When Ca₂IrIn₈ [P4/mmm] is calculated with r2SCAN, the L* value is 88, the CIELAB a* is -2, the b* is 1 and the CIELAB chroma C* is 2. When Sr(OH)Cl·2H2O [P4/nmm] is calculated with r2SCAN+rVV10, the ab-plane hole mass is 6.1 mₑ and the effective hole mass along the crystallographic c axis is 38 mₑ. When TaNb3Ga2 [Cmmm] is calculated with r2SCAN, the theoretical band gap in the presence of spin-orbit coupling is 0.00 eV. We ran r2SCAN on Sc₄PS₃ [Cmmm] and found that its luminous transmittance of a 10 nm thick film is 79 %, its energy width ΔE of the hyperbolic window is 0.00 eV and its average interband ε₂ between 800 and 2500 nm is 12. When C₂₀H₁₂CuN₂O₄ [C2/c] is calculated with r2SCAN+rVV10 shifted to the HSE06 gap, the direct absorption edge (α = 1 μm⁻¹) is 3.78 eV, the theoretical energy difference ΔE (absorption onset minus band gap) is 0.34 eV, the direct absorption edge (α = 10 μm⁻¹) is 4.52 eV, the α_dir(589 nm) is 0.00 per μm and the photovoltaic efficiency limit of a 0.5 μm film from direct optical transitions is 0.3 %. When Rb₄LiNp₃S₈ [R3̄m] is calculated with r2SCAN+rVV10, the total magnetic moment per atom is 0.62 μ_B/atom. When TaVB₃ [Cmcm] is calculated with r2SCAN, the mean Ta Bader volume is 10.9 Å³, the mean V Bader volume is 9.2 Å³ and the mean B Bader volume is 8.5 Å³. We ran r2SCAN+rVV10 with HSE06 band edges on a Mg-on-In substitution in AgIn₅Se₈ [P4̄2m] (Wyckoff site 1b, x = 0.5, y = 0.5, z = 0.5, growth conditions minimizing the defect formation energy) and found that its formation energy at the VBM for charge state 0 is 0.70 eV and its formation energy at the VBM for charge state -1 is 0.88 eV. We ran rVV10 on an atomically thin sheet of SnTeS₄ [Pmn2₁] (2-layer-thick film) and found that its cleavage energy Ecl is 0.37 J/m2. We ran r2SCAN with spin–orbit coupling on HgGa₄Sb₄Te [R3m] (remark: The undoped crystal's own electrons and holes change the coefficient by 10 μV/K or more up to 10¹⁸ per cm³ at 300 K, up to 10¹⁹ at 600 K and up to 10¹⁹ at 900 K, and the second set's often at heavier doping and lower temperature too. Those values, of which some even have their sign reversed, hang on the gap, and on giving electrons and holes the same relaxation time. r2SCAN can close a real gap. HSE06 gives these bands a gap of 0.34 eV) and found that its undoped conductivity σ divided by scattering time τ at 300 K is 0.25 ×10¹⁸ per Ω m s, its undoped conductivity σ divided by scattering time τ at 600 K is 0.74 ×10¹⁸ per Ω m s and its undoped conductivity σ divided by scattering time τ at 900 K is 1.8 ×10¹⁸ per Ω m s. We ran r2SCAN on Pd₅CuZn₆ [Cmmm] and found that its abs. cross section per particle volume (small sphere in water, 400–700 nm) is 27 μm²/μm³ and its abs. cross section per particle volume (small sphere in water, 700–1350 nm) is 4.1 μm²/μm³. When CaSr₂Sb₂ [P3̄m1] is calculated with vdW-DF3-opt1, the orientationally averaged effective hole mass (harmonic average) is 0.267 mₑ, the G_Hill is 14.65 GPa, the aggregate Young's modulus Y (VRH) is 38.52 GPa, the C11 is 55.49 GPa and the C12 is 31.92 GPa. When Ir₃Sn₂Pb [R32] is calculated with PET-OMAD-S (machine-learned potential), the formation enthalpy is -0.04 eV atom⁻¹. When MgS [R3m] is calculated with r2SCAN, the frequency of the most intense Raman mode is 330 cm^-1, the area percentage of the strongest Raman peak is 29, the Raman scattering efficiency S of the strongest mode is 8.1 ×10⁻⁹ per cm per sr, the Raman efficiency (total) is 28 ×10⁻⁹ per cm per sr and the mean optical dielectric constant is 3.76. In experiments on MgS (rock-salt, Fm-3m), the electronic permittivity is 5.11. We ran r2SCAN on MgRuGa [Amm2] and found that its real part of the relative permittivity at 633 nm is 1.0 and its imaginary part of the dielectric function at 633 nm is 18. When Sr2IrCuC [P4/mmm] is calculated with HSE06, the theoretical bandgap energy is 0.00 eV.